Simulation summary

MnNi3Al4 in P4/mmm / r²SCAN / EFG V_zz (Mn): 3.65 ×10²¹ V/m² / EFG asymmetry parameter η at the Mn site: 0.00 / Mn quadrupolar coupling constant C_Q (absolute value): 29.1 MHz / highest nuclear quadrupole resonance frequency of manganese: 8.74 MHz
K2CaAs2O7 in P21/c / r²SCAN / average Bader volume of K: 19.7 Å3 / average Bader volume of Ca: 12.1 Å3 / average Bader volume of As: 7.9 Å3 / average Bader volume of O: 17.4 Å3
O6 Sn1 Sr1 Te1 in P312, missing tellurium atom (v_{Te}), at the defect's most favorable μ limit / r²SCAN with HSE06 band edges / defect formation energy ΔH_D,q (q = -3, E_F = E_V): 19.64 eV / defect formation energy ΔH_D,q (q = -4, E_F = E_V): 24.34 eV / defect formation energy ΔH_D,q (q = -5, E_F = E_V): 29.27 eV / defect formation energy ΔH_D,q (q = -6, E_F = E_V): 34.41 eV
Y6CO2N2 in C2/m / r²SCAN / interstitial electron count per f.u.: 0.66
Ca1 O10 V4 in Pmm2, AFM stacking of FM (100) layers / vdW-DF2 / density of states within about 0.4 eV of the Fermi energy: 0.228 states/eV per atom / spin polarisation near the Fermi level: 25.41 % / maximum spin magnetic moment on a single atom: 0.695 μB
TiNiAl2 in P4/mmm / r²SCAN / ε″ (interband, 3 eV): 14 / ε″ (interband, 5 eV): 8.9
Br3 K4 N2 in C2/c / r²SCAN+rVV10 shifted to the HSE06 gap / calculated absorption onset relative to the band gap: 0.03 eV / direct absorption edge (α = 10 μm⁻¹): 6.52 eV / absorption coefficient at 589 nm from direct transitions: 0.24 per μm / limiting efficiency of a 0.5-micrometre-thick solar cell based on the direct absorption spectrum: 4.5 %
K3 S3 Zr1 in C2/m / HSE / calculated smallest direct gap: 1.15 eV / calculated electronic band gap E_g with SOC included: 0.93 eV
Br3 Na7 O2 in I4/mmm / HSE / calculated smallest direct gap: 3.41 eV / calculated electronic band gap E_g with SOC included: 3.39 eV
Mo5 Zr1 in Cmmm / r²SCAN / elastic Debye temperature θ_D: 422.1 K
Ag2 Au2 Mg3 in R-3m / HSE (remark: doubtful: it includes the strain energy of another functional's geometry) / ΔE_f: -0.39 eV atom⁻¹
Y2PtAu3Ga4 in P-4m2 / r²SCAN / L*: 80 / a* coordinate in CIELAB color space: 2 / yellowness (b*): 12 / chroma (C*_ab): 12
Mg3CdO4 in P4/mmm / r²SCAN / lowest optical-branch frequency at the BZ center (negative for an imaginary mode): 117.7 cm⁻¹
Lu2 O5 Se2 Ti2 in I4/mmm / r²SCAN / m_e* (DOS): 2.1 m_0 / CB effective density of states at 300 K: 7.5e+19 per cm³ / energy separation to the next conduction band: 0.02 eV / hole effective mass m_p*: 0.76 m_0 / valence band DOS mass: 2.7 m_0 / effective DOS N_v (T = 300 K): 1.1e+20 per cm³
non-crystalline Al24.8Lu15.2O60 / r²SCAN+rVV10 (remark: a learned potential made the glass) / average Al Born effective charge Z*: 2.73 e / average Lu Born effective charge Z*: 3.50 e / average O Born effective charge Z*: -2.01 e
Al1 F2 O6 V3 in Pmma, temperature: 300 / Boltzmann equation in the hybrid HSE06 / relative weight of the Wigner coherence term in κ_lat at 300 K (BTE with the HSE06 hybrid functional): 3.21 %